Calculated properties

Q: What does PET-MAD-S 1.6 (machine-learned potential) give for C2W2Zr [Immm, #71]?
A: The bulk modulus K is 235 GPa.

Task: estimate the r2SCAN result for Ni12Ti3V [P4/mmm, #123].
Answer: magnetic moment 0.1 μB per atom

Task: estimate the r2SCAN result for AuHf3Ni2Zn3 [P-62m, #189].
Answer: ρ × λ (worst axis) 29.1 ×10⁻¹⁶ Ω m²

Q: What does r2SCAN+rVV10 give for C13H18N8 [P-1, #2]?
A: The ⟨V_Bader⟩(C) is 8.2 Å^3, the ⟨V_Bader⟩(H) is 6.1 Å^3 and the ⟨V_Bader⟩(N) is 14.3 Å^3.

Q: What does r2SCAN give for CuLaMnP2 [I-4m2, #119] (remark: metallic, and in good metals electrons carry most of the heat)?
A: The bulk-to-shear modulus ratio is 2.18, the longitudinal sound velocity is 4.95 km/s, the transverse sound velocity is 2.64 km/s, the average speed of sound is 2.95 km/s, the Debye temperature (ΘD) is 335 K and the κ_min is 0.83 W/(m·K).

Task: estimate the HSE06 result for Li4MnO6Ta [C2, #5].
Answer: largest sphere-integrated Mn moment magnitude 3.30 Bohr magnetons

Q: What does r2SCAN give for CuErS2 [Pnma, #62]?
A: The hole eff. mass (b direction) is 0.71 mₑ, the hole effective mass along the c axis is 1.4 mₑ and the a-axis hole mass mh,a is 2.1 mₑ.

Q: What does r2SCAN+SOC give for orthorhombic silver sulphate?
A: The intrinsic electrical conductivity in the a direction divided by the relaxation time at 900 K is 0.00032 ×10¹⁸ per Ω m s, the intrinsic σ/τ along b at 900 K is 0.00033 ×10¹⁸ per Ω m s and the undoped conductivity σ along lattice vector c divided by scattering time τ at 900 K is 0.00041 ×10¹⁸ per Ω m s.

Q: What does HSE06 give for orthorhombic lanthanum borate?
A: The calculated smallest direct band-gap energy Eg,dir is 6.72 eV.

Task: estimate the r2SCAN+U+rVV10 result for Cl9Cr2K3 [P6_3/m, #176].
Answer: energy above the convex hull 0.0 meV per atom and volumetric mass density 2.59 g/cm3

Q: What does r2SCAN+rVV10 give for β-GaSe [P63/mmc]?
A: The rms displacement of Ga along c at 298 K is 0.116 Å, the √⟨u_⊥c²⟩ of Ga at 298 K is 0.102 Å, the rms displacement of Se along c at 298 K is 0.116 Å and the √⟨u_⊥c²⟩ of Se at 298 K is 0.096 Å.

Task: estimate the r2SCAN result for the (0 1 2) surface plane of F2GaHO [Pnma, #62].
Answer: surface energy γ 0.8 J m-2

Task: estimate the r2SCAN+rVV10 result for amorphous SiO2–Al2O3–SrO–Li2O (72 mol% SiO2, 8.6 mol% Al2O3, 13.7 mol% SrO, 5.7 mol% Li2O) (remark: a learned potential made the glass; this method failed its lab check; its conductivities tend to be low).
Answer: Allen–Feldman thermal conductivity κAF at T = 100 K 0.413 W/(m·K), Allen–Feldman thermal conductivity κAF at T = 150 K 0.568 W/(m·K), Allen–Feldman thermal conductivity κAF at T = 200 K 0.675 W/(m·K), Allen–Feldman thermal conductivity κAF at T = 250 K 0.753 W/(m·K), Allen–Feldman thermal conductivity κAF at T = 400 K 0.891 W/(m·K) and Allen–Feldman thermal conductivity κAF at T = 500 K 0.941 W/(m·K)

Task: estimate the r2SCAN+rVV10 and r2SCAN result for GaPS2Se2 [P1, #1].
Answer: max. longitudinal piezo coefficient e 0.09 C/m², maximum longitudinal piezoelectric strain coefficient 2.9 pC/N, largest shear component of the piezoelectric strain tensor 8.4 pC/N, absolute hydrostatic piezoelectric constant dh 2.8 pC/N, max. longitudinal piezo voltage constant g 38.7 mV m/N and (k_t²)_max 0.3 %

Q: What does r2SCAN give for potassium hexacyanoferrate(III) [P2_1/c, #14]?
A: The N 2p orbital occupancy per atom is 3.7 and the normalized first moment of the occupied N 2p projected density of states about the VBM is -2.72 eV.

Task: estimate the r2SCAN result for Zr3Ta3C [Fd-3m].
Answer: magnetic moment 0.0 μB per atom

Task: estimate the r2SCAN+rVV10 result for amorphous SiO2–La2O3–TeO2 (38.7 mol% SiO2, 7.5 mol% La2O3, 53.8 mol% TeO2) (remark: a learned potential made the glass; this method failed its lab check; its conductivities tend to be low).
Answer: Allen–Feldman thermal conductivity κAF at T = 100 K 0.311 W/(m·K), Allen–Feldman thermal conductivity κAF at T = 150 K 0.398 W/(m·K), Allen–Feldman thermal conductivity κAF at T = 200 K 0.455 W/(m·K), Allen–Feldman thermal conductivity κAF at T = 250 K 0.494 W/(m·K), Allen–Feldman thermal conductivity κAF at T = 400 K 0.560 W/(m·K) and Allen–Feldman thermal conductivity κAF at T = 500 K 0.583 W/(m·K)

Task: estimate the r2SCAN result for AsCeMnO [P4/nmm, #129].
Answer: magnetic moment 0.0 μB per atom

Task: estimate the HSE06, as a correction to r2SCAN+U+rVV10 result for the (1 1 0) surface plane of La4O8Pt [C2/m, #12] (remark: the crystal distorts in a learned potential).
Answer: surface HSE06 ionisation potential (IP) 4.08 eV and surface electron affinity (EA) from the HSE06 hybrid functional 0.49 eV

Experiment gives CeS (Fm-3m) a formation enthalpy of -456.7 kJ/mol (298 K).
Task: estimate the LDA result for CeS [Fm-3m].
Answer: enthalpy of formation -2.1 eV atom⁻¹

Task: estimate the PBEsol result for Ti3Pd5 [P4/mmm] (+0.8% biaxial strain in the (110) plane).
Answer: lowest ω_opt(Γ) (< 0 if imaginary) 64.00 cm⁻¹

Task: estimate the r2SCAN result for Ba2CaN4Os [Pmmn, #59].
Answer: dNN(Os–N) 1.79 Å, dNN(Ca–N) 2.25 Å and dNN(Ba–N) 2.81 Å

Q: What does HSE06 give for CdPb3S3Se [Pmmm, #47]?
A: The volume per atom is 26 Å³/atom.

Q: What does PBEsol give for Mg2NbPd3 [P4/mmm, #123] (under biaxial strain of -1% in the (100) plane)?
A: The lowest ω_opt(Γ) (< 0 if imaginary) is 86.45 cm⁻¹.

Q: What does r2SCAN give for hafnium dissolved at low concentration in CNTi2 [R-3m, #166]?
A: The solution energy of Hf on the Ti site is -1.79 eV, the E_sol(Hf_Ti) at the solubility limit is 0.43 eV and the volume change per Hf atom substituting for Ti is 5.2 Å^3.

Task: estimate the r2SCAN+rVV10 result for the 2D heterostructure In2Se3-oct/MoO3 (remark: unreliable, as it has next to no gap).
Answer: interlayer adhesion energy 8.41 meV Å⁻² and interfacial distance 3.00 Å

Task: estimate the r2SCAN with HSE06 band edges result for B at the Si position in silver metasilicate [P2_12_12_1, #19].
Answer: unpaired-electron count n_unp at a net charge of 0 1 and unpaired-electron count n_unp at a net charge of -1 0.00

Q: What does GFN1-xTB (tight binding) give for Si2SnGe [Cc] (+2% uniaxial strain along [001])?
A: The strain energy is 2.864 meV per atom and the applied uniaxial stress (σ > 0 for tension) is 1.872 GPa.

Task: estimate the r2SCAN result for ZrMoSi [Pnma].
Answer: Vzz at the Zr nucleus 2.72 ×10²¹ V/m², Zr quadrupolar asymmetry parameter ηQ 0.17, unsigned quadrupole coupling constant (QCC) of Zr 11.6 MHz, highest Zr NQR frequency 3.45 MHz, Vzz at the Mo nucleus 6.43 ×10²¹ V/m² and Mo quadrupolar asymmetry parameter ηQ 0.94

Task: estimate the r2SCAN result for Ti8AlSn2 [C2/m].
Answer: Vzz at the Al nucleus 0.67 ×10²¹ V/m², Al quadrupolar asymmetry parameter ηQ 0.02, unsigned quadrupole coupling constant (QCC) of Al 2.39 MHz, highest Al NQR frequency 0.718 MHz, Vzz at the Sn nucleus 7.58 ×10²¹ V/m² and Sn quadrupolar asymmetry parameter ηQ 0.13

Task: estimate the PBEsol result for C2CrN4Nb4V [Cm, #8] (under biaxial strain of -1.5% in the (100) plane).
Answer: lowest ω_opt(Γ) (< 0 if imaginary) 180.5 cm⁻¹

Q: What does r2SCAN give for Mo24Si7Zn [Im-3, #204]?
A: The magnetic moment is 0.0 μB per atom.